First-principles data

## tetragonal Ta2NbMo3 (P4/mmm)
PBEsol results
lowest zone-center optical phonon frequency (negative if imaginary): 73.09 cm^-1
phonon-limited basal-plane resistivity at 300 K: 4.234 micro-ohm cm
phonon-limited resistivity along the c axis at 300 K: 5.122 micro-ohm cm
electron-phonon coupling parameter: 0.261
electron mean free path at 300 K: 16.04 nm

## rhombohedral CsClF6 (R-3)
HSE06 results
lowest zone-center optical phonon frequency (negative if imaginary): 30.86 cm^-1

## monoclinic InAl3AsSb3 (Cm), under biaxial strain of +3% in the (001) plane
HSE06 results
lowest zone-center optical phonon frequency (negative if imaginary): 47.75 cm^-1

## CrB-type ZrSi
vdW-DF2 results
lowest zone-center optical phonon frequency (negative if imaginary): 136.0 cm^-1

## Ca2MgPd2 (Immm), +2.4% biaxial strain in the (001) plane, other dimensions held
PET-OMAD-S (machine-learned potential) results
lowest zone-center optical phonon frequency (negative if imaginary): 89.47 cm^-1

## hexagonal InAlS3 (P63/mmc)
PET-MAD-S 1.6 (machine-learned potential) results
lowest zone-center optical phonon frequency (negative if imaginary): -70.54 cm^-1

## tetragonal PtAu2Cu4 (I4/mmm)
EAM (force field) results
remark: doubtful: it relaxed to a cell whose proportions differ from the given one's by over 8%
lowest zone-center optical phonon frequency (negative if imaginary): -70.03 cm^-1

## BaSrYAsO6 (F-43m)
r2SCAN results
lowest zone-center optical phonon frequency (negative if imaginary): 42.18 cm^-1
⟨ε∞⟩: 3.972
orientationally averaged refractive index in the long-wavelength limit: 1.993
Δn (ne − no): 0.000

## YPdAs (P63mc)
PBEsol results
lowest zone-center optical phonon frequency (negative if imaginary): 85.34 cm^-1

## cubic Li2RhSb (F-43m)
WC results
lowest zone-center optical phonon frequency (negative if imaginary): 157.9 cm^-1

## cubic Ti3Cu (Pm-3n)
N12 results
lowest zone-center optical phonon frequency (negative if imaginary): 137.0 cm^-1

## CsRb2TcO4 (I-4)
r2SCAN results
lowest zone-center optical phonon frequency (negative if imaginary): 47.32 cm^-1

## orthorhombic MnCo2Sn3 (Cmmm), +2% (100) biaxial strain, out-of-plane dimension fixed
PBEsol results
lowest zone-center optical phonon frequency (negative if imaginary): 84.70 cm^-1

## hexagonal KIF2 (P63/mmc)
r2SCAN results
lowest zone-center optical phonon frequency (negative if imaginary): -33.43 cm^-1

## monoclinic Ru3Rh2Al5 (P2/m)
MACE-MPA-0 (machine-learned potential) results
lowest zone-center optical phonon frequency (negative if imaginary): 122.1 cm^-1

## MnCo2Ge (Fm-3m), -0.8% uniaxial strain along [111]
PBEsol results
lowest zone-center optical phonon frequency (negative if imaginary): 222.6 cm^-1

## In4N3As (P3m1), -3.6% uniaxial strain along [0001], other dimensions held
r2SCAN results
lowest zone-center optical phonon frequency (negative if imaginary): 29.57 cm^-1

## tetragonal TiAu2Cu (P4mm)
PBEsol results
lowest zone-center optical phonon frequency (negative if imaginary): 95.39 cm^-1

## orthorhombic ordered Ge0.5Si0.5O2 (Cmmm), under +3% shear between [001] and [100]
r2SCAN results
lowest zone-center optical phonon frequency (negative if imaginary): 194.8 cm^-1
Tr(κL)/3 at 300 K: 53.84 W/(m K)
average lattice thermal conductivity of the isotopically pure crystal at 300 K: 56.50 W/(m K)

## monoclinic YNbS4 (P2/c), lattice parameters set to LaNbS4 values
PET-MAD-S 1.6 (machine-learned potential) results
lowest zone-center optical phonon frequency (negative if imaginary): 70.06 cm^-1

## trigonal Co5Pd (P-3m1), at a pressure of 15 GPa
CHGNet 0.3.0 (machine-learned potential) results
lowest zone-center optical phonon frequency (negative if imaginary): 52.93 cm^-1

## orthorhombic Zn2ScNO2 (Cmc21), lattice parameters set to Zn2GaNO2 values
PBEsol results
lowest zone-center optical phonon frequency (negative if imaginary): 99.10 cm^-1

## rock-salt InTe, under biaxial strain of -2.4% in the (111) plane
r2SCAN results
lowest zone-center optical phonon frequency (negative if imaginary): 84.85 cm^-1

## monoclinic Ag2HgGeSSe3 (Cm), +1% (001) biaxial strain, out-of-plane dimension fixed
PBEsol results
lowest zone-center optical phonon frequency (negative if imaginary): 22.52 cm^-1